{"formula": "Cu2O6TeZn", "sg": "No. 15", "xc": "r²SCAN", "cell volume per atom [Å³/atom]": 12.5}
{"formula": "Ca2Pt4Si3Zn", "sg": "No. 115", "xc": "r²SCAN", "per-atom electron population of the occupied Pt(5d) states": 9.1, "barycentre of the filled part of the Pt 5d band referenced to the Fermi energy [eV]": -4.13, "per-atom electron population of the occupied Zn(3d) states": 10, "barycentre of the filled part of the Zn 3d band referenced to the Fermi energy [eV]": -7.62, "per-atom electron population of the occupied Si(3p) states": 3.1, "barycentre of the filled part of the Si 3p band referenced to the Fermi energy [eV]": -4.01}
{"formula": "calcium strontium orthosilicate", "sg": "No. 63", "xc": "GGA-PBEsol", "calculated energy gap [eV]": 4.19}
{"formula": "Al3LaNi2", "sg": "No. 191", "xc": "r²SCAN", "formation energy per atom [eV/atom]": -0.59}
{"formula": "BaTiAs2O8", "sg": "P-3", "xc": "GGA-PBEsol", "wavenumber of the lowest-lying optical phonon at the Brillouin zone centre (negative if imaginary) [cm⁻¹]": 64.72, "mean electronic dielectric constant ε∞": 4.047, "polarization-averaged long-wavelength refractive index": 2.012, "linear birefringence (e-ray index minus o-ray index)": -0.076}
{"formula": "Cu3PtTi8", "sg": "No. 123", "xc": "r²SCAN", "unscreened intraband plasma energy [eV]": 2.80, "minimum Drude plasma frequency over polarization directions [eV]": 1.91, "ħω of the lowest plasmon [eV]": 14.82, "plasmonic FOM (−Re ε/Im ε) at 633 nm": 0.04, "αs (opaque sample) [%]": 39, "fraction of daylight transmitted by a 10-nm-thick film [%]": 16}
{"formula": "As4Ca8Cd3MgTe6", "sg": "No. 164", "xc": "r²SCAN+rVV10", "cell volume per atom [Å³/atom]": 28.1}
{"formula": "pseudowollastonite-type barium germanate", "case": "carbon-on-oxygen substitution (C_O), site 8f at 0.11 0.31 0.75", "xc": "r²SCAN with HSE06 band edges", "N_unpaired (q = +4)": 0.00, "N_unpaired (q = +3)": 1, "N_unpaired (q = +2)": 0.00, "N_unpaired (q = +1)": 1, "N_unpaired (q = 0)": 0.00, "N_unpaired (q = -1)": 1}